First-principles data

| Compound | Theory | Work of separation [J/m2] | Shortest interatomic distance across the interface [Å] | Contact potential difference Φ(PdCoO2) − Φ(Pd5B2) [eV] |
|---|---|---|---|---|
| PdCoO2(0001) on top of Pd5B2(100) | r2SCAN+rVV10 | 4.29 | 2.07 | -0.31 |